Q: What does PBE+D3(BJ) give for Ga2SSe (R3m, rhombohedral)?
A: The volume of the unit cell (hexagonal axes) is 277.4 Å³ and the number of formula units Z is 3.

Q: What does PBEsol give for β-rubidium silanide?
A: The volume of the conventional unit cell (10 atoms) is 171.4 Å³.

Task: estimate the PBEsol+D3(BJ) result for KSTl (P3m1, trigonal).
Answer: unit cell volume (3 atoms) 88.16 Å³

Task: estimate the r2SCAN+rVV10 result for GeLi2Se3 (Cmc2_1, orthorhombic).
Answer: unit cell volume 563.5 Å³, number of formula units Z 4 and volume per atom 23.48 Å³